DFT results

rhombohedral MgZr2 (No. 166) by r2SCAN => density of states at the Fermi level 0.45 per eV per atom
tetragonal Nb4VRu5 (No. 123) by r2SCAN => density of states at the Fermi level 0.98 per eV per atom